IrNiGeSi in Pmn2₁, No. 31, +3% [010]/[001] shear strain by GGA-PBEsol => computed electronic band gap 0.00 eV
Cu₂Al in I4/mmm, No. 139 by r²SCAN => computed electronic band gap 0.00 eV